First-principles data

Compound; Symmetry; Theory; Result
Pd3Cu7; C2/m; PBEsol; "unit cell volume 247.5 Å³; number of formula units Z 2; volume per atom 12.38 Å³"
BeZnS2; P-4m2; LDA; "unit cell volume 64.31 Å³; number of formula units Z 1"
TiNbCN; Cm; r2SCAN; "unit cell volume 250.6 Å³; number of formula units Z 6"
AsF5; P63/mmc; r2SCAN; "unit cell volume 176.9 Å³; number of formula units Z 2"
NbMoS2Se2; P3m1; optB88-vdW; "volume of the unit cell 124.7 Å³; number of formula units Z 1"
Pb4Cd2Se5Te; P-3m1; r2SCAN; "volume of the unit cell 336.7 Å³; number of formula units Z 1"
Mg2Au4Se3S5; P1; PET-OMat-S (machine-learned potential); "volume of the unit cell 293.8 Å³; number of formula units Z 1"
CaAl2Si2O8; P-1; r2SCAN; "cell volume 340.3 Å³; number of formula units Z 2"
LaIrS3; Pnma; r2SCAN; "cell volume (20 atoms) 393.4 Å³; volume per atom 19.67 Å³"
Li2CdZnF6; R3; vdW-DF2; cell volume V (hexagonal axes, 30 atoms) 351.7 Å³
LaMnSbO6; P312; r2SCAN; unit cell volume (9 atoms) 118.8 Å³
NbVO5; Pnma; r2SCAN; "unit cell volume 461.7 Å³; number of formula units Z 4; volume per atom 16.49 Å³"
InScAl3Sb5; Imm2; r2SCAN+SOC; "conventional cell volume 636.0 Å³; number of formula units Z 2; volume per atom 31.80 Å³"
Cs2PdS2; Immm; PET-OMAD-S (machine-learned potential); "unit cell volume 279.0 Å³; number of formula units Z 2"
TbMgNi; Cmcm; r2SCAN; volume of the conventional unit cell (Z = 4) 253.8 Å³
PbNbNO2; I4cm; vdW-DF3-opt1; unit-cell volume (20 atoms) 272.5 Å³